Task: estimate the r2SCAN+rVV10 result for LaPtH (P-6m2).
Answer: volume of the unit cell (Z = 1) 56.28 Å³

Q: What does r2SCAN give for δ-WN (P-6m2)?
A: The volume of the unit cell (2 atoms) is 20.49 Å³.

Task: estimate the r2SCAN result for Ca3Pt8In (R3m, no. 160).
Answer: volume of the unit cell (hexagonal axes) 664.2 Å³ and number of formula units Z 3

Q: What does r2SCAN give for D019 ZrNi3 (P6_3/mmc, no. 194)?
A: The volume of the unit cell (8 atoms) is 102.5 Å³.

Q: What does r2SCAN give for Nd2PdPb (Pm, no. 6)?
A: The volume of the unit cell (76 atoms) is 2101 Å³.

Task: estimate the rigid-ion Morse (force field) result for BaZrO3 (R-3c, no. 167) (remark: doubtful).
Answer: volume of the unit cell (hexagonal axes) 443.3 Å³ and number of atoms in the cell 30

Q: What does HSE06 give for Zr6PdSe2 (P-62m, no. 189)?
A: The volume of the unit cell is 178.9 Å³, the number of atoms in the cell is 9 and the volume per atom is 19.88 Å³.

Task: estimate the SevenNet-l3i5 (machine-learned potential) result for CoIrGe2 (Pmc2_1, no. 26).
Answer: volume of the unit cell (Z = 2) 115.9 Å³

Task: estimate the HSEsol result for nine-layer rhombohedral BaRuO3.
Answer: volume of the unit cell (hexagonal axes, 45 atoms) 596.7 Å³

Q: What does PBEsol give for ordered Sn0.5Si0.5O2 (Cmmm, no. 65)?
A: The volume of the unit cell (12 atoms) is 119.2 Å³.

Task: estimate the LDA result for CdSnSSe (P4/mmm, no. 123).
Answer: volume of the unit cell 88.62 Å³ and number of formula units Z 1

Task: estimate the LDA result for RbKZn2Bi2 (P-3m1).
Answer: volume of the unit cell 193.6 Å³ and number of atoms in the cell 6

Task: estimate the PBEsol result for Al2YLuO6 (P3m1, no. 156).
Answer: volume of the unit cell 116.0 Å³ and number of atoms in the cell 10

Q: What does PBEsol give for ScNbO4 (P-4m2, no. 115)?
A: The volume of the unit cell is 62.53 Å³ and the number of atoms in the cell is 6.

Task: estimate the r2SCANh result for Cs2Hg3I8 (Cm, no. 8).
Answer: volume of the unit cell (Z = 2) 1252 Å³ and volume per atom 48.17 Å³

Q: What does PBEsol give for AlB2As3 (Imm2, no. 44)?
A: The volume of the unit cell (12 atoms) is 196.9 Å³ and the volume per atom is 16.40 Å³.